Task: estimate the PET-MAD-S 1.6+D3(BJ) (machine-learned potential) result for TiSn3SSe7 (space group P3m1).
Answer: cell volume (12 atoms) 296.6 Å³